DFT results

r2SCAN with HSE06 band edges predicts that crystalline NbTi/amorphous HfO2, interfacial oxygen 7 nm⁻² (remark: a learned potential made the glass; doubtful) has a Schottky barrier Φp of 4.239 eV.
HSE gives Ca2MgY (P4mm) an average DOS within approximately ±0.2 eV of the Fermi level of 1.120 states/eV per atom and an average vF of 2.642 10⁵ m/s.
r²SCAN gives AgLa7 (#225) an absorption cross section per particle volume (C_abs/V) for a small sphere immersed in water, 400 to 700 nm of 14 μm²/μm³ and an absorption cross section per particle volume (C_abs/V) for a small sphere immersed in water, 700 to 1350 nm of 2.6 μm²/μm³.
SCAN predicts that AgRh2Ge (#221) has an average DOS within approximately ±0.4 eV of the Fermi level of 0.516 states/eV per atom.